Task: estimate the r2SCAN+rVV10 result for CaHfSb2 in R-3m.
Answer: Hf quadrupolar coupling magnitude 519 MHz, maximum hafnium nuclear quadrupole resonance (NQR) frequency 111 MHz, zz component of the Sb electric-field-gradient tensor in its principal axis system -3.09 ×10²¹ V/m², EFG asymmetry (Sb) 0.00, Sb quadrupolar coupling magnitude 40.5 MHz and maximum antimony nuclear quadrupole resonance (NQR) frequency 12.2 MHz

Task: estimate the r²SCAN result for La₆In₅Bi in #71.
Answer: zz component of the Bi electric-field-gradient tensor in its principal axis system -25.2 ×10²¹ V/m², EFG asymmetry (Bi) 0.16, Bi quadrupolar coupling magnitude 257 MHz and maximum bismuth nuclear quadrupole resonance (NQR) frequency 42.8 MHz

Q: What does HSE06 give for ordered CdSe₀.₅S₀.₅ in #115?
A: The computed lowest direct bandgap is 1.76 eV and the computed E_g (with SOC) is 1.69 eV.

Q: What does r²SCAN give for CsTlCrO₄ in #11?
A: The conduction-band effective mass along b is 3.0 m₀, the electron mass 2° off the a-axis is 5.8 m₀ and the electron effective mass at 2° from c* is 36 m₀.

Q: What does r²SCAN give for TaMnRuSn in #216?
A: The per-axis rms displacement of Ta atoms from equilibrium at 0 K is 0.027 Å, the per-axis rms displacement of Mn atoms from equilibrium at 0 K is 0.037 Å, the per-axis rms displacement of Ru atoms from equilibrium at 0 K is 0.031 Å and the per-axis rms displacement of Sn atoms from equilibrium at 0 K is 0.030 Å.

Task: estimate the r2SCAN+rVV10 result for PbBrI in #12.
Answer: frequency of the lowest Γ-point optical mode (negative values denote imaginary frequencies) 21.71 cm⁻¹

Task: estimate the SevenNet-l3i5 (machine-learned potential) result for Zr₂TiSn in #123 (remark: doubtful: the cell and its end members may not have kept one structure).
Answer: E_mix (ref. Ti₃Sn and Zr₃Sn, both Pm3̄m) 20.18 meV/atom

Q: What does r²SCAN give for Ca₂Ir₂Ga₃Al in #8?
A: The PDOS(E_F) of calcium 3d orbitals per eV per atom of Ca is 0.32, the PDOS(E_F) of iridium 5d orbitals per eV per atom of Ir is 0.45, the PDOS(E_F) of gallium 4s orbitals per eV per atom of Ga is 0.053, the PDOS(E_F) of gallium 4p orbitals per eV per atom of Ga is 0.44 and the PDOS(E_F) of aluminum 3p orbitals per eV per atom of Al is 0.42.

Task: estimate the r²SCAN result for alpha-MnMoO₄ in #12.
Answer: ρ_calc 4.21 g cm⁻³, E_hull (compound itself excluded from the hull) 23 meV/atom and crystal binding energy relative to isolated atoms 5.51 eV atom⁻¹
Experimentally, MnMoO4 (C2/m) has a density of 4.05 g/cm³.

Task: estimate the r²SCAN result for half-Heusler TiPtSn in F-43m.
Answer: ⟨ħω_LO⟩ 29 meV

Q: What does PBEsol give for a neutral Mo vacancy (site 1 of 7) in WMo15 in Cmmm (32-atom cell)?
A: The DOS near E_F (about ±0.4 eV) is 0.660 states/eV per atom.

Q: What does r²SCAN give for SrAu₅In in #119?
A: The B_0 is 98 GPa.

Task: estimate the PET-OMat-S+D3(BJ) (machine-learned potential) result for In₃AlP₂Sb₂ in #38.
Answer: B_0 54 GPa

Q: What does r2SCAN with HSE06 band edges give for Ga substituting for Al in FeAl₃ in #136 (growth environment most conducive to this defect, lattice site 4c (0, 0.5, 0)) (remark: Its formation energy is below zero at every Fermi level, so either the crystal takes up this defect in bulk, or a competing phase that would limit it isn't listed)?
A: The E_f(q = 0, E_F = E_VBM) is -0.11 eV.

Q: What does PBE0 give for Ga on Zr's site next to Ge on Zr's site in monoclinic ZrO2 in P21/c (remark: the host may rearrange around Ga_Zr–Ge_Zr(+1); a level of Ga_Zr–Ge_Zr may be missing)?
A: The binding energy E_b ((Ga_Zr-Ge_Zr)⁺¹ from Ga_Zr⁰ + Ge_Zr⁺¹, positive if bound) is 0.55 eV.

Task: estimate the HSE06 result for KNbWO6 in Ima2.
Answer: computed lowest direct bandgap 4.67 eV

Task: estimate the PBEsol result for TaNbVO6 in Cm (spins parallel).
Answer: maximum local spin moment 2.430 Bohr magnetons

Task: estimate the r²SCAN result for ordered LaGa₁.₅Al₂.₅ in #72.
Answer: second-order elastic constant C44 21.6 GPa, second-order elastic constant C55 35.5 GPa and second-order elastic constant C66 37.6 GPa

Task: estimate the r²SCAN result for SrGa2S4 in Cccm.
Answer: E_form -1.4 eV atom⁻¹

Q: What does r2SCAN with HSE06 band edges give for C on O's site in In6WO12 in R-3 (site 18f at 0.02 0.18 0.88, in the growth that favours it most) (remark: further charges may be stable)?
A: The E_f(q = +4, E_F = E_VBM) is -7.44 eV.

Task: estimate the LDA result for Zr₂Te in #194.
Answer: frequency of the lowest Γ-point optical mode (negative values denote imaginary frequencies) 70.06 cm⁻¹

Q: What does r²SCAN give for Bi substituting for Hf in HfO2 in P42/nmc (1 in 16)?
A: The total magnetization of the cell is 1 Bohr magnetons and the maximum local spin moment is 0.155 Bohr magnetons.

Q: What does r2SCAN+rVV10 give for LaTeI in #59?
A: The zz component of the La electric-field-gradient tensor in its principal axis system is -2.40 ×10²¹ V/m², the EFG asymmetry (La) is 0.45, the La quadrupolar coupling magnitude is 12.0 MHz, the maximum lanthanum nuclear quadrupole resonance (NQR) frequency is 2.51 MHz, the zz component of the Te electric-field-gradient tensor in its principal axis system is 2.31 ×10²¹ V/m² and the EFG asymmetry (Te) is 0.48.

Q: What does r2SCAN+U give for CaFe2O4-type CaCo₂O₄?
A: The b-axis hole mass m_h,b is 4.2 m₀, the effective hole mass along the crystallographic c axis is 6.0 m₀ and the hole effective mass along a is 8.6 m₀.